Computed values

## thallium(I) metavanadate (space group Pbcm, #57)
DFT-r2SCAN results
E above hull: 2 meV atom⁻¹
cohesive energy Ec: 5.16 eV atom⁻¹
mass per unit volume: 6.05 g/cm^3
DFT+SOC formation energy: -2.063 eV atom⁻¹
measured: density = 6.09 g/cm³ (290 K)

## Ca2ScSbO6 (space group P21/c)
DFT-r2SCAN results
E above hull: 0.0 meV atom⁻¹
cohesive energy Ec: 5.74 eV atom⁻¹
mass per unit volume: 4.68 g/cm^3
DFT+SOC formation energy: -2.962 eV atom⁻¹

## barium metatitanate (space group C2/c, #15)
DFT-r2SCAN results
E above hull: 113 meV atom⁻¹
cohesive energy Ec: 6.34 eV atom⁻¹
mass per unit volume: 4.34 g/cm^3
measured: BaTiO3 (tetragonal, P4mm): density = 6.02 g/cm³ (calculated from crystal structure)

## Zn4B6O12Te (space group I-43m)
DFT-r2SCAN results
E above hull: 1 meV atom⁻¹
cohesive energy Ec: 5.65 eV atom⁻¹
mass per unit volume: 4.61 g/cm^3
DFT+SOC formation energy: -2.197 eV atom⁻¹

## LiCu3TiS4 (space group P-43m, #215)
DFT-r2SCAN results
E above hull: 0.0 meV atom⁻¹
cohesive energy Ec: 4.28 eV atom⁻¹
mass per unit volume: 3.78 g/cm^3

## AgGeIO6 (space group P-31c, #163)
DFT-r2SCAN results
E above hull: 50 meV atom⁻¹
cohesive energy Ec: 3.52 eV atom⁻¹
mass per unit volume: 5.78 g/cm^3
DFT+SOC formation energy: -0.725 eV atom⁻¹

## CsNa2P (space group Pmmn, #59)
r2SCAN+rVV10 results
E above hull: 4 meV atom⁻¹
cohesive energy Ec: 2.07 eV atom⁻¹
mass per unit volume: 2.79 g/cm^3

## Sr2LaF7 (space group R3m, #160)
DFT-r2SCAN results
E above hull: 68 meV atom⁻¹
cohesive energy Ec: 5.65 eV atom⁻¹
mass per unit volume: 4.90 g/cm^3

## Pb3GeBr8 (space group R-3m, #166)
r2SCAN+rVV10 results
E above hull: 49 meV atom⁻¹
cohesive energy Ec: 2.98 eV atom⁻¹
mass per unit volume: 5.50 g/cm^3
DFT+SOC formation energy: -0.812 eV atom⁻¹

## Cs4SBrF (space group P21/m, #11)
r2SCAN+rVV10 results
E above hull: 90 meV atom⁻¹
cohesive energy Ec: 3.10 eV atom⁻¹
mass per unit volume: 3.86 g/cm^3

## Li5Nb6O18 (space group P1, #1)
DFT-r2SCAN results
E above hull: 54 meV atom⁻¹
cohesive energy Ec: 6.08 eV atom⁻¹
mass per unit volume: 4.57 g/cm^3

## SrY2Te4 (space group Pnma, #62)
r2SCAN+rVV10 results
E above hull: 0.0 meV atom⁻¹
cohesive energy Ec: 4.74 eV atom⁻¹
mass per unit volume: 5.40 g/cm^3
DFT+SOC formation energy: -1.780 eV atom⁻¹

## Na2MgPuS4 (space group P2/m, #10)
DFT-r2SCAN results
E above hull: 20 meV atom⁻¹
cohesive energy Ec: 4.04 eV atom⁻¹
mass per unit volume: 4.27 g/cm^3
DFT+SOC formation energy: -1.678 eV atom⁻¹

## Ca6Si6O17(OH)2 xonotlite (space group P-1, #2)
DFT-r2SCAN results
E above hull: 4 meV atom⁻¹
cohesive energy Ec: 6.07 eV atom⁻¹
mass per unit volume: 2.69 g/cm^3
measured: Ca6Si6O17(OH)2 (xonotlite): density = 2.7 g/cm³ (specific gravity of mineral)

## RbNaHfCl6 (space group P-31c, #163)
r2SCAN+rVV10 results
E above hull: 38 meV atom⁻¹
cohesive energy Ec: 4.08 eV atom⁻¹
mass per unit volume: 2.98 g/cm^3
DFT+SOC formation energy: -2.239 eV atom⁻¹

## Ac5Bi2O10Cl (space group C2/m, #12)
DFT-r2SCAN results
E above hull: 0.0 meV atom⁻¹
cohesive energy Ec: 5.88 eV atom⁻¹
mass per unit volume: 8.25 g/cm^3
DFT+SOC formation energy: -2.953 eV atom⁻¹

## Mn3TeO8 (space group C2/m, #12)
r2SCAN+U+rVV10 results
E above hull: 1 meV atom⁻¹
mass per unit volume: 5.49 g/cm^3
DFT+SOC formation energy: -1.707 eV atom⁻¹

## KLiNpSe3 (space group P21/m, #11)
r2SCAN+rVV10 results
E above hull: 25 meV atom⁻¹
cohesive energy Ec: 4.16 eV atom⁻¹
mass per unit volume: 5.13 g/cm^3
DFT+SOC formation energy: -1.561 eV atom⁻¹

## Cr(NH3)4ICl2 (space group C2/m, #12)
r2SCAN+U+rVV10 results
E above hull: 0.0 meV atom⁻¹
mass per unit volume: 2.29 g/cm^3
DFT+SOC formation energy: -0.659 eV atom⁻¹

## Fr2LiTlCl6 (space group Fm-3m, #225)
r2SCAN+rVV10 results
E above hull: 0.0 meV atom⁻¹
mass per unit volume: 5.11 g/cm^3
DFT+SOC formation energy: -1.785 eV atom⁻¹

## Ca2CrTaO6 (space group C2/m, #12)
r2SCAN+U results
E above hull: 15 meV atom⁻¹
mass per unit volume: 5.88 g/cm^3
DFT+SOC formation energy: -3.188 eV atom⁻¹

## Rb3U2Ge2O11 (space group P21/c, #14)
r2SCAN+U results
E above hull: 0.0 meV atom⁻¹
mass per unit volume: 5.38 g/cm^3

## ScAlCr2O6 (space group R3)
r2SCAN+U results
E above hull: 45 meV atom⁻¹
mass per unit volume: 4.56 g/cm^3

## C13H13Cl3N2OPt (space group P-1)
r2SCAN+rVV10 results
E above hull: 231 meV atom⁻¹
cohesive energy Ec: 4.83 eV atom⁻¹
mass per unit volume: 2.36 g/cm^3
DFT+SOC formation energy: -0.193 eV atom⁻¹